First-principles data

Compound; Symmetry; Theory; Result
Sc6CoZn3; P21/m; DFT-r2SCAN; "average Sc Bader charge 1.29 e; average Co Bader charge -2.49 e; average Zn Bader charge -1.76 e"
TaCuSn2; P4/nmm; DFT-r2SCAN; "average Ta Bader charge 0.80 e; average Cu Bader charge -0.24 e; average Sn Bader charge -0.28 e"